Calculated properties

Tl3CoF6 in R-3m; r2SCAN+U; cell volume V (hexagonal axes) 565.8 Å³; number of formula units Z 3
GeO5Sc2 in P21/c; r2SCAN; unit-cell volume (32 atoms) 367.0 Å³; volume per atom 11.47 Å³
GaNb5 in P2/m; PBEsol (remark: doubtful: it relaxed to a cell whose proportions differ from the given one's by over 8%); unit cell volume 102.2 Å³; number of atoms in the cell 6
1T-palladium disulfide; HSE06+D3(BJ); volume of the conventional unit cell (3 atoms) 48.43 Å³; volume per atom 16.14 Å³
NaPt2Te3 in R-3m; r2SCAN+SOC; unit cell volume (hexagonal axes, Z = 6) 1017 Å³; volume per atom 28.24 Å³
InAlN2 in Pna21; PET-OMAD-S (machine-learned potential); unit cell volume 203.8 Å³; number of formula units Z 4; volume per atom 12.73 Å³
AgTa3 in Pm-3n; r2SCAN+rVV10; cell volume V 140.3 Å³; number of formula units Z 2
HgMgSe3Zn in Imm2; LDA; volume of the conventional unit cell (12 atoms) 304.3 Å³
GeRu in Pnma; r2SCAN; cell volume (Z = 4) 117.8 Å³; volume per atom 14.72 Å³
DyFe4Si2 in Pnnm; r2SCAN; cell volume V (14 atoms) 198.2 Å³
IrPt3 in R-3m; r2SCAN; conventional cell volume (hexagonal axes) 180.1 Å³; number of atoms in the cell 12
AsBa16O15 in Im-3m; r2SCAN0; unit cell volume (Z = 2) 1411 Å³
Al4As3N in I-42m; GFN1-xTB (tight binding); unit-cell volume (16 atoms) 298.1 Å³; volume per atom 18.63 Å³
AuLaSn in P63mc; PBEsol; unit cell volume (Z = 2) 151.3 Å³
NbTa in Pm-3m; SCAN; cell volume V (2 atoms) 35.35 Å³
aluminum sulfide in Cc; HSE06+D3; conventional cell volume 411.8 Å³; number of atoms in the cell 20; volume per atom 20.59 Å³